Simulation summary

Calculations on In4S4TeSe (Imm2, No. 44) with DFT (LDA) yield a unit cell volume of 586.0 Å³, a number of formula units Z of 2 and a volume per atom of 29.30 Å³.
Calculations on NiFe2Mn3 (Pmm2, No. 25) with MACE-MPA-0 (machine-learned potential) yield a unit cell volume (6 atoms) of 66.71 Å³ and a volume per atom of 11.12 Å³.